{"compound": "Nb3C2", "space_group": "P4/mbm", "method": "LDA", "unit-cell volume [Å³]": 117.0, "number of atoms in the cell": 10, "volume per atom [Å³]": 11.70}
{"compound": "AlSCl", "space_group": "R3m", "method": "r2SCAN+D3(BJ)", "unit-cell volume (hexagonal axes, 9 atoms) [Å³]": 206.5, "volume per atom [Å³]": 22.94}
{"compound": "MgZnSe2", "space_group": "Pmn21", "method": "MS1", "remark": "doubtful: it relaxed to a cell whose proportions differ from the given one's by over 8%", "unit-cell volume [Å³]": 205.7, "number of atoms in the cell": 8}
{"compound": "TaCdI4", "space_group": "C2/m", "method": "optB88-vdW", "remark": "doubtful: the cells may be in different spin or electronic states, so their differences needn't come from the stated change", "unit-cell volume [Å³]": 419.9, "number of formula units Z": 2}
{"compound": "Bi2O2Se", "space_group": "I4/mmm", "method": "SevenNet-0 (machine-learned potential)", "unit-cell volume (Z = 2) [Å³]": 190.8}
{"compound": "Ti4CoPt", "space_group": "P4/mmm", "method": "MACE-MPA-0 (machine-learned potential)", "unit-cell volume (Z = 1) [Å³]": 91.00}
{"compound": "SrIn2S4", "space_group": "Cmcm", "method": "r2SCAN", "unit-cell volume (Z = 4) [Å³]": 638.7}
{"compound": "Pb3SeTe2", "space_group": "P4/nmm", "method": "r2SCAN", "unit-cell volume (Z = 2) [Å³]": 397.8}
{"compound": "AgAl8", "space_group": "I4/mmm", "method": "r2SCAN", "unit-cell volume (18 atoms) [Å³]": 290.3, "volume per atom [Å³]": 16.13}
{"compound": "kesterite Cu2CdGeS4", "method": "r2SCANh", "unit-cell volume (Z = 2) [Å³]": 317.6}
{"compound": "Ni2Ge", "space_group": "P63/mmc", "method": "r2SCAN", "unit-cell volume [Å³]": 69.06, "number of atoms in the cell": 6}
{"compound": "Na4Ag2MnCl8", "space_group": "Pmmm", "method": "r2SCAN+rVV10", "unit-cell volume (Z = 1) [Å³]": 335.2, "volume per atom [Å³]": 22.35}
{"compound": "Au", "space_group": "Im-3m", "method": "PBEsol", "unit-cell volume (2 atoms) [Å³]": 34.04}
{"compound": "Ag5ScSe4", "space_group": "C2/m", "method": "r2SCAN", "unit-cell volume (20 atoms) [Å³]": 424.6}
{"compound": "NiGeO3", "space_group": "R-3", "method": "r2SCAN+U+rVV10", "unit-cell volume (hexagonal axes) [Å³]": 286.8, "number of atoms in the cell": 30}
{"compound": "BiNi3O6", "space_group": "R3", "method": "r2SCAN+U+rVV10", "unit-cell volume (hexagonal axes) [Å³]": 317.1, "number of atoms in the cell": 30}
{"compound": "Ba2WRe2O12", "space_group": "P2_1", "method": "r2SCAN", "unit-cell volume [Å³]": 735.4, "number of atoms in the cell": 34}
{"compound": "ReSSe", "space_group": "F-43m", "method": "r2SCAN", "unit-cell volume [Å³]": 913.7, "number of atoms in the cell": 48, "volume per atom [Å³]": 19.03}
{"compound": "Sc6Os6InGa16", "space_group": "Fm-3m", "method": "r2SCAN", "unit-cell volume (116 atoms) [Å³]": 1953, "volume per atom [Å³]": 16.84}
{"compound": "CaLa2PtO6", "space_group": "P2_1/c", "method": "r2SCAN+rVV10", "unit-cell volume [Å³]": 273.0, "number of formula units Z": 2}
{"compound": "InZrAg", "space_group": "P6_3/mmc", "method": "TM", "unit-cell volume (6 atoms) [Å³]": 120.1}
{"compound": "W2ReOs4SiB2", "space_group": "P4/mbm", "method": "r2SCAN", "unit-cell volume [Å³]": 249.8, "number of atoms in the cell": 20, "volume per atom [Å³]": 12.49}
{"compound": "Rb3SrZn2F9", "space_group": "P-3m1", "method": "r2SCAN", "unit-cell volume [Å³]": 238.2, "number of atoms in the cell": 15, "volume per atom [Å³]": 15.88}
{"compound": "clinopyroxene CaNiGe2O6", "method": "HSE06", "unit-cell volume [Å³]": 474.4, "number of atoms in the cell": 40}